SrCa5Bi6 (P2/m)
functional: r2SCAN+rVV10
energy above hull: 81 meV/atom
cohesive energy: 3.23 eV/atom
states at Fermi level: 0.27 per eV per atom
unenhanced Sommerfeld coefficient: 7.6 mJ/(mol K²)
density: 6.86 g/cm³
formation energy with spin-orbit coupling: -0.870 eV/atom

Mg₂Co₅B₄ (#69)
functional: r2SCAN
energy above hull: 33 meV/atom
cohesive energy: 4.90 eV/atom
states at Fermi level: 0.23 per eV per atom
unenhanced Sommerfeld coefficient: 5.9 mJ/(mol K²)
density: 5.74 g/cm³

Ge₄P₃ (#166)
functional: r2SCAN+rVV10
energy above hull: 120 meV/atom
cohesive energy: 3.74 eV/atom
states at Fermi level: 0.23 per eV per atom
unenhanced Sommerfeld coefficient: 3.78 mJ/(mol K²)
density: 5.07 g/cm³

YNiIr₂B (#123)
functional: r2SCAN
energy above hull: 51 meV/atom
cohesive energy: 6.50 eV/atom
states at Fermi level: 0.15 per eV per atom
unenhanced Sommerfeld coefficient: 1.80 mJ/(mol K²)
density: 12.73 g/cm³
formation energy with spin-orbit coupling: -0.631 eV/atom

Sc₅Ga₂Sb₂ (#64)
functional: r2SCAN
energy above hull: 0.0 meV/atom
cohesive energy: 4.34 eV/atom
states at Fermi level: 0.40 per eV per atom
unenhanced Sommerfeld coefficient: 8.37 mJ/(mol K²)
density: 5.05 g/cm³
formation energy with spin-orbit coupling: -0.903 eV/atom

Ca₅C₄S (#8)
functional: r2SCAN
energy above hull: 119 meV/atom
cohesive energy: 4.94 eV/atom
states at Fermi level: 0.37 per eV per atom
unenhanced Sommerfeld coefficient: 8.8 mJ/(mol K²)
density: 2.05 g/cm³

Ti₄Rh₃Pd₂ (#12)
functional: r2SCAN
energy above hull: 103 meV/atom
cohesive energy: 5.46 eV/atom
states at Fermi level: 0.59 per eV per atom
unenhanced Sommerfeld coefficient: 12.51 mJ/(mol K²)
density: 8.75 g/cm³

Ta₂Nb₂C₃ (#12)
functional: r2SCAN
energy above hull: 8 meV/atom
cohesive energy: 8.07 eV/atom
states at Fermi level: 0.36 per eV per atom
unenhanced Sommerfeld coefficient: 5.95 mJ/(mol K²)
density: 11.11 g/cm³
formation energy with spin-orbit coupling: -0.695 eV/atom

Mg₄TiTa₃N₈ (#166)
functional: r2SCAN
energy above hull: 62 meV/atom
cohesive energy: 5.97 eV/atom
states at Fermi level: 0.25 per eV per atom
unenhanced Sommerfeld coefficient: 9.6 mJ/(mol K²)
density: 8.11 g/cm³
formation energy with spin-orbit coupling: -1.357 eV/atom

LaYMgZn (#99)
functional: r2SCAN
energy above hull: 24 meV/atom
cohesive energy: 3.04 eV/atom
states at Fermi level: 0.93 per eV per atom
unenhanced Sommerfeld coefficient: 8.80 mJ/(mol K²)
density: 4.88 g/cm³

Mg₁₄NbCu (#187)
functional: r2SCAN
energy above hull: 105 meV/atom
cohesive energy: 2.06 eV/atom
states at Fermi level: 0.42 per eV per atom
unenhanced Sommerfeld coefficient: 15.7 mJ/(mol K²)
density: 2.46 g/cm³

Mo5Cr11 (Pm)
functional: r2SCAN
energy above hull: 115 meV/atom
cohesive energy: 4.04 eV/atom
states at Fermi level: 0.22 per eV per atom
unenhanced Sommerfeld coefficient: 8.5 mJ/(mol K²)
density: 7.90 g/cm³